DFT results

MgSc6S8 (space group Fm-3m) | r2SCAN | unit cell volume: 1121 Å³ | number of atoms in the cell: 60
Na4PdCrO5 (space group No. 63) | PBE+U | unit cell volume (44 atoms): 583.9 Å³
Ti4IrRh3As4 (space group No. 215) | LDA | cell volume V (12 atoms): 195.0 Å³
NbWC (space group No. 156) | PBEsol | unit cell volume (3 atoms): 39.01 Å³ | volume per atom: 13.00 Å³